post-perovskite magnesium metasilicate (MgSiO3) by PET-OMAD-S (machine-learned potential) -> lowest Γ-point phonon frequency excluding acoustic modes (imaginary reported as negative) 206.8 cm^-1, average linear thermal expansion coefficient at 300 K 8.511 10⁻⁶/K, overall Grueneisen parameter (T = 300 K) 1.605, heat capacity at constant pressure (300 K) 83.00 J/(mol K), standard entropy at 298.15 K 58.10 J/(mol K); vs measured: MgSiO3 (enstatite, Pbca): standard entropy 67.9 J/(mol K) (298 K); MgSiO3 (orthoenstatite, Pbca): heat capacity 82.2 J/(mol K) (298 K, from fit to calorimetric data, calorimetry); MgSiO3 (orthorhombic): Grüneisen parameter 0.926 (298 K, from measured expansion, bulk modulus and heat capacity); MgSiO3 (phase not stated): linear thermal expansion coefficient 12 10⁻⁶/K
Bi3GaS6 (Cmc21) by r²SCAN+rVV10 -> vibrational entropy at 50 K 62 J/(mol K), vibrational entropy at 100 K 146 J/(mol K), vibrational entropy at 200 K 277 J/(mol K), vibrational entropy at 298 K 367 J/(mol K), vibrational entropy at 600 K 535 J/(mol K), vibrational entropy at 1000 K 661 J/(mol K)
BaRhSi (P213) by PBEsol+DMFT -> γ 6.315 mJ/(mol K²)
NbRhGe (F-43m) by r2SCAN meta-GGA -> Cv(50 K) 13.2 J/(mol K), Cv(100 K) 41.4 J/(mol K), Cv(200 K) 63.3 J/(mol K), Cv(298 K) 69.3 J/(mol K), Cv(600 K) 73.5 J/(mol K), Cv(1000 K) 74.4 J/(mol K)
Nb5Rh6Ga (Immm) by r2SCAN meta-GGA -> energy above hull (E_hull) 0.0 meV/atom, energy of cohesion 6.18 eV/atom, electronic DOS g(EF) 0.48 per eV per atom, unenhanced Sommerfeld coefficient γ 13.6 mJ/(mol K²), mass density 10.38 g/cm3
MgPd14As (Amm2) by r2SCAN meta-GGA -> energy above hull (E_hull) 64 meV/atom, energy of cohesion 4.04 eV/atom, electronic DOS g(EF) 1.08 per eV per atom, unenhanced Sommerfeld coefficient γ 40.8 mJ/(mol K²), mass density 10.97 g/cm3
VPt (Pm-3m), cell parameters taken from TiPt by PBEsol+DMFT -> γ 36.66 mJ/(mol K²)
ordered Hf0.5Ti0.5C (P4/mmm) by PET-OMAD-S (machine-learned potential) -> standard entropy at 298.15 K 34.66 J/(mol K)